Computed values

[r²SCAN] Mn2ZnSe4 (space group Fd-3m, cubic): Zn-site Vzz = 0.00 ×10²¹ V/m², Mn-site Vzz = 0.09 ×10²¹ V/m², Mn-site field-gradient asymmetry parameter = 0.00, modulus of the manganese nuclear quadrupole coupling e²Qq/h = 0.679 MHz, highest nuclear quadrupole resonance frequency of manganese = 0.204 MHz, Se-site Vzz = 3.50 ×10²¹ V/m²